1. Co3Ge (space group Pm-3m): PET-OMat-S (machine-learned potential) unit-cell volume 45.42 Å³, number of formula units Z 1
2. NaHf3N4 (space group P6_3/mmc): PBEsol unit cell volume 195.0 Å³, number of atoms in the cell 16
3. HfTi4W (space group Cmmm): HISS volume of the unit cell (12 atoms) 215.1 Å³
4. Pb3SnS4 (space group R-3m): PBEsol0+SOC unit-cell volume (hexagonal axes, Z = 3) 600.1 Å³
5. Sc3Zn7Ga2 (space group C2/m): MACE-MPA-0 (machine-learned potential) unit cell volume (Z = 2) 399.6 Å³
6. CdMg2Te3 (space group Imm2): r2SCAN cell volume V 411.0 Å³, number of atoms in the cell 12, volume per atom 34.25 Å³
7. WMoSi4 (space group I41/amd): PBEsol cell volume 319.3 Å³, number of formula units Z 4
8. YNiAl (space group P-62m): PET-OMATPES (a learned potential that was trained on r2SCAN), at its own relaxed structure and not DFT's volume of the unit cell (9 atoms) 162.3 Å³, volume per atom 18.03 Å³
9. SiC (space group P3m1): HSE06 cell volume V (8 atoms) 84.71 Å³, volume per atom 10.59 Å³
10. Mg8Hg7ZnO16 (space group C2/m): B3LYP conventional cell volume 874.9 Å³, number of atoms in the cell 64
11. Zr2ZnAl3 (space group R-3m): SCAN+rVV10 cell volume (hexagonal axes) 307.2 Å³, number of atoms in the cell 18, volume per atom 17.07 Å³
12. ScRhCuSi2 (space group I-4m2): PBEsol volume of the conventional unit cell 147.1 Å³, number of atoms in the cell 10
13. V-phase Ti4Ni4Si7: r2SCAN unit cell volume 767.4 Å³, number of atoms in the cell 60
14. NaMgHI2 (space group P2/m): PBE+D3(BJ) unit-cell volume 128.0 Å³, number of formula units Z 1
15. alpha-Na2PtO3 (space group C2/c): r2SCAN volume of the conventional unit cell 536.6 Å³, number of formula units Z 8, volume per atom 11.18 Å³
16. Ni12InSi3 (space group P4/mmm): BEEF-vdW cell volume (16 atoms) 183.6 Å³, volume per atom 11.47 Å³
17. LaAg3S3 (space group R-3): r2SCAN unit cell volume (hexagonal axes, 42 atoms) 963.5 Å³, volume per atom 22.94 Å³
18. KAg5F6 (space group C2/m): r2SCAN conventional cell volume (24 atoms) 365.8 Å³, volume per atom 15.24 Å³
19. Sr2Ni5Ge4 (space group Fmmm): r2SCAN volume of the conventional unit cell (Z = 4) 756.4 Å³
20. HfZrCSe (space group P63mc): r2SCAN+SOC unit-cell volume 129.3 Å³, number of atoms in the cell 8
21. scheelite-type EuMoO4: PET-OMat-S (machine-learned potential) unit cell volume 347.8 Å³, number of formula units Z 4, volume per atom 14.49 Å³
22. Zr4S5Se3 (space group Pm): GFN1-xTB (tight binding) (remark: doubtful: it relaxed to a cell whose proportions differ from the given one's by over 8%) volume of the conventional unit cell 274.0 Å³, number of atoms in the cell 12
23. Ga3Te4 (space group Fd-3m): r2SCAN volume of the conventional unit cell (Z = 8) 1614 Å³
24. LuScSi (space group I4/mmm): PET-OMat-S (machine-learned potential) cell volume (12 atoms) 261.3 Å³